First-principles data

Within SevenNet-l3i5+D3(BJ) (machine-learned potential), rutile GeO2 in P42/mnm is found to have a unit cell volume (6 atoms) of 57.40 Å³. orthorhombic Ni2KP4 in Fddd was studied in DFT (PBE), where its unit cell volume (Z = 8) equals 955.4 Å³ and its volume per atom equals 17.06 Å³.